First-principles data

Task: estimate the r2SCAN+rVV10 result for Zr4SiTe5 (space group C2/m, monoclinic).
Answer: density of states at the Fermi level with spin-orbit coupling 0.45 per eV per atom

Task: estimate the r2SCAN meta-GGA result for Mn4WTa (space group P-3m1, trigonal).
Answer: density of states at the Fermi level with spin-orbit coupling 0.72 per eV per atom and E_coh with spin-orbit coupling 4.67 eV/atom

Q: What does r2SCAN meta-GGA give for Sn3InBa2 (space group Cm, monoclinic)?
A: The density of states at the Fermi level with spin-orbit coupling is 0.43 per eV per atom.

Task: estimate the r2SCAN meta-GGA result for Ga3AuLa (space group Cmcm, orthorhombic).
Answer: density of states at the Fermi level with spin-orbit coupling 0.36 per eV per atom

Task: estimate the r2SCAN meta-GGA result for HfZrPd2Ag2In2 (space group P-4m2).
Answer: density of states at the Fermi level with spin-orbit coupling 0.37 per eV per atom

Task: estimate the r2SCAN meta-GGA result for HfNiBaS3 (space group P2_1/m, monoclinic).
Answer: density of states at the Fermi level with spin-orbit coupling 0.14 per eV per atom

Q: What does r2SCAN meta-GGA give for AlPdFeHf (space group F-43m, cubic)?
A: The density of states at the Fermi level with spin-orbit coupling is 0.46 per eV per atom.

Task: estimate the r2SCAN+rVV10 result for Cu2SiTe4 (space group I-42m, tetragonal).
Answer: density of states at the Fermi level with spin-orbit coupling 0.46 per eV per atom

Q: What does r2SCAN meta-GGA give for In4Pt3PdSr2 (space group P-4m2, tetragonal)?
A: The density of states at the Fermi level with spin-orbit coupling is 0.47 per eV per atom.

Task: estimate the r2SCAN meta-GGA result for Y2MnPt9 (space group P4/mmm).
Answer: density of states at the Fermi level with spin-orbit coupling 0.82 per eV per atom and E_coh with spin-orbit coupling 5.63 eV/atom

Task: estimate the r2SCAN meta-GGA result for CuAuZn4 (space group C2/m).
Answer: density of states at the Fermi level with spin-orbit coupling 0.30 per eV per atom